r²SCAN+U gives Np3NiK2O12 (space group P-1, #2) a total magnetic moment of 3.00 μB/formula unit.

DFT (r2SCAN) gives Ni4GeAs (space group Pmn21) a total magnetic moment of 0.00 μB/formula unit.

DFT (r2SCAN) gives Ga2Ti5O3 (space group R3m) a total magnetic moment of 0.00 μB/formula unit.

DFT (r2SCAN) predicts that CrSiTe3 (space group R-3) has a total magnetic moment of 3.0 μB/formula unit.

r²SCAN+U predicts that Fe2AlV3O12 (space group Cmcm) has a total magnetic moment of 0.00 μB/formula unit.

DFT (r2SCAN) gives BiSrBa2O6 (space group R-3, #148) a total magnetic moment of 1.0 μB/formula unit.

r²SCAN+rVV10 predicts that AlPtTiLi (space group F-43m, #216) has a total magnetic moment of 0.00 μB/formula unit.

PBEsol+D3(BJ) predicts that NpAsS (space group P4/nmm, #129) (remark: another spin order may be lower) has a total magnetic moment of 3.64 μB/formula unit.

r²SCAN+rVV10 predicts that P2O5 (space group P2_1, #4) has a total magnetic moment of 0.00 μB/formula unit.

r²SCAN+rVV10 gives PdGaS3 (space group Imm2) a total magnetic moment of 0.00 μB/formula unit.

r²SCAN+U gives NiMgP2O7 (space group C2, #5) a total magnetic moment of 0.00 μB/formula unit.

DFT (r2SCAN) predicts that AuCaO2 (space group Cmce, #64) has a total magnetic moment of 0.00 μB/formula unit.

DFT (PBEsol) predicts that AuTmGe (space group P6_3mc, #186) (remark: other calculations of this phase find no net moment) has a total magnetic moment of 1.47 μB/formula unit.

DFT (LDA) predicts that GaCoFeRu (space group P-42m, #111) (remark: another spin order may be lower) has a total magnetic moment of 4.16 μB/formula unit.

r²SCAN+rVV10 gives Pu2Ba2CsO6F (space group Cmcm, #63) (remark: the magnetic order is undecided) a total magnetic moment of 8.00 μB/formula unit.

DFT (r2SCAN) predicts that Ga25InN4 (space group R-3m, #166) has a total magnetic moment of 0.00 μB/formula unit.

DFT (r2SCAN) gives ThPd2Ge2 (space group I4/mmm) a total magnetic moment of 0.00 μB/formula unit.

DFT (PBE) predicts that CuAu4Mn5 (space group Imma, #74) (remark: another spin order may be lower) has a total magnetic moment of 4.37 μB/formula unit.

DFT (r2SCAN) gives HfLa2Se5 (space group Pbam, #55) a total magnetic moment of 0.00 μB/formula unit.

r²SCAN+rVV10 predicts that Zr2MnLi4Cl12 (space group Cmmm, #65) (remark: the magnetic order is undecided) has a total magnetic moment of 5.00 μB/formula unit.

hybrid DFT (HSE06) gives Ga2MnS4 (space group I-4, #82) a total magnetic moment of 0.00 μB/formula unit.

hybrid DFT (HSE06) predicts that Fe2CuIO6 (space group R3, #146) has a total magnetic moment of 0.00 μB/formula unit.

DFT (r2SCAN) gives Pb2Ta (space group I4/mmm, #139) a total magnetic moment of 1.27 μB/formula unit.

r²SCANh gives Mg3SrSiN4 (space group I4_1/a, #88) a total magnetic moment of 0.00 μB/formula unit.

DFT (r2SCAN) gives Sn3Hf5Ba (space group Cmcm, #63) a total magnetic moment of 0.00 μB/formula unit.

DFT (r2SCAN) predicts that Mg4Li5SiAs3 (space group P-42m, #111) has a total magnetic moment of 0.00 μB/formula unit.

DFT (r2SCAN) predicts that AgPt6Ni (space group P4/mmm, #123) has a total magnetic moment of 0.00 μB/formula unit.

DFT (r2SCAN) predicts that vacancy-ordered double perovskite SnK2Br6 (space group Fm-3m, #225) has a total magnetic moment of 0.00 μB/formula unit.

r²SCAN+rVV10 gives TiTlSbO6 (space group P312, #149) a total magnetic moment of 0.00 μB/formula unit.

r²SCAN+D4 predicts that Ti4O7 (space group P-1, #2) (remark: in its own antiferromagnetic order) has a total magnetic moment of 0.00 μB/formula unit.

DFT (r2SCAN) predicts that GeTcO4 (space group Cmmm) has a total magnetic moment of 0.00 μB/formula unit.

DFT (r2SCAN) gives MnPb2O2Cl2 (space group I4/mmm, #139) (remark: another spin order may be lower) a total magnetic moment of 4.87 μB/formula unit.